Calculated properties

Formula	Space group	Method	Result
AlV3O9	#15	r2SCAN	valence-band hole effective mass at an angle of 7° to the reciprocal axis a* 2.8 m_0; hole effective mass at 7° from the c axis 26 m_0; hole effective mass along the b axis 29 m_0
Na2SnBr6	#162	r²SCAN+rVV10	m_h (∥ ab) 8.1 m_0; m_h* (∥ c) 1.0 m_0
Yb(OH)3	#148	r2SCAN	m_h (∥ ab) 6.4 m_0; m_h* (∥ c) 6.2 m_0
ordered Hf0.5Ti0.5RhBi	#6	r2SCAN	effective hole mass along a direction 21° from the a axis 0.66 m_0; hole effective mass along the b axis 0.68 m_0; m_h* along [101] 0.68 m_0